First-principles data

We ran TM on FePd3Cu (Cmcm) and found that its total spin moment per formula unit is 4.01 μB.
When BaZnSe2 (barium zinc selenide) (Pnma) is calculated with r2SCAN+rVV10, the total spin moment is 0.00 μB/formula unit.